formula	symmetry	system	expt.	functional	result
Rb2ZrBr4F2	C2/m	-	-	r2SCAN+rVV10	V/N 29.4 Å^3/atom
NaCaSnBrCl4	Cm	-	-	the Bethe-Salpeter equation (on r2SCAN's bands)	S1 exciton binding energy (BSE) 0.755 eV; energy of the first bright exciton relative to the lowest singlet exciton 0.000 meV; energy spacing from the lowest singlet exciton (S1) to the first nondark one 0.000 meV; total oscillator strength per unit volume of the lowest-energy bright exciton 4.16 per nm³; oscillator strength of the first bright exciton along its strongest polarization direction 12.5 per nm³; singlet–triplet energy gap ΔEST 250.6 meV
MnSbTe	P3m1	-	-	hybrid DFT (HSE06)	calculated bandgap energy 0.00 eV
ZrPd2P2	P-3m1	-	-	hybrid DFT (HSE06)	lowest optical-branch frequency at the BZ center (negative for an imaginary mode) 126.8 1/cm
AuSbO4	Cc	-	-	DFT (r2SCAN)	electron effective mass at 2° from the normal to the ab plane 0.35 m₀; electron effective mass me* along the b direction 0.43 m₀; effective mass of electrons at an angle of 2° to the crystallographic a axis 0.52 m₀
V2GeC	P63/mmc	-	bulk modulus = 165 GPa (MAX phase)	DFT (r2SCAN)	bulk modulus K 196 GPa
KYGeSe4	P21	-	-	r2SCAN+rVV10	E_form -1.31 eV per atom
K2Ge(OH)6	R-3	-	-	DFT (r2SCAN)	2p orbital population per O atom (occupied states) 5.1; barycentre of the filled part of the O 2p band referenced to the valence band edge Ev -2.02 eV; 1s orbital population per H atom (occupied states) 0.3; barycentre of the filled part of the H 1s band referenced to the valence band edge Ev -4.92 eV
Al2GeSe4	R-3m	-	-	r2SCAN+rVV10	net magnetization 0.00 μB/atom
CaYAl3O7	P21	-	-	DFT (r2SCAN)	largest linear electro-optic coefficient 1.00 pm/V; largest EO figure of merit n³r 5.40 pm/V; max. EO figure of merit n³r/εr (εr parallel to the field) 0.39 pm/V
Ba3Bi2	P-3m1	evaluated at temperature T = 300 K	-	r2SCAN+rVV10	upper cut-off frequency enclosing 50% of the integrated spectral thermal conductivity κ(ω) 25 1/cm; upper cut-off frequency enclosing 90% of the integrated spectral thermal conductivity κ(ω) 63 1/cm
Cd2SnGeP4	I-4	Va_P center, in the growth limit that most favours this defect	-	r2SCAN with HSE06 band edges	defect formation energy E^f for a mid-gap Fermi level 1.51 eV
La7Ru2Ag2	Cmmm	-	-	DFT (r2SCAN)	smallest silver–silver separation d_min 2.70 Å; closest La–Ru contact distance 2.79 Å
CaMg5Se6	C2/m	under biaxial strain of +1.6% in the (100) plane	-	hybrid DFT (HSE06)	me* 0.34 m₀
ZrRh2Ag	P4/mmm	-	-	DFT (r2SCAN)	ε″ (interband, 0.5 eV) 24; ε″ (interband, 0.75 eV) 28; ε″ (interband, 1 eV) 26; ε″ (interband, 1.25 eV) 15; ε″ (interband, 1.5 eV) 13; ε″ (interband, 2 eV) 31
W3RuIr2	P4/mmm	-	-	DFT (r2SCAN)	Fermi-level density of states g(EF) in the presence of SOC 0.60 per eV per atom; cohesive energy including spin-orbit coupling 7.10 eV per atom
Rb2Bi(IO3)5	Aem2	-	-	DFT (r2SCAN)	E_form -0.73 eV per atom
LaInBr	R-3m	-	-	r2SCAN+rVV10	principal EFG component Vzz at the La site 5.46 ×10²¹ V/m²; La quadrupolar asymmetry parameter ηQ 0.00; La quadrupolar coupling magnitude 27.2 MHz; maximum lanthanum nuclear quadrupole resonance (NQR) frequency 5.83 MHz; principal EFG component Vzz at the In site -2.87 ×10²¹ V/m²; In quadrupolar asymmetry parameter ηQ 0.00
MgBeTe2	P-4m2	electrons	-	r2SCAN with spin–orbit coupling	maximum S²σ/τ at 300 K 12 ×10¹⁰ W/(m K² s); maximum S²σ/τ at 600 K 33 ×10¹⁰ W/(m K² s); maximum S²σ/τ at 900 K 73 ×10¹⁰ W/(m K² s)
(114) r-TiAl2 surface	-	-	-	DFT (r2SCAN)	surface energy σ 1.80 J m-2
Na2LiI2Br	Cmc21	-	-	r2SCAN+rVV10	me* 0.32 m₀
pyrochlore-type Sc2Si2O7	-	-	-	hybrid DFT (HSE06)	calculated min. direct gap 5.75 eV; calculated band-gap energy (incl. SOC) 5.68 eV
Tl2NdTbS4	P2/m	-	-	r2SCAN+rVV10	closest Tb–S contact distance 2.76 Å; closest Nd–S contact distance 2.83 Å; closest Tl–S contact distance 3.19 Å
GeSi4C5	Imm2	-	-	DFT (r2SCAN)	bulk modulus K 220 GPa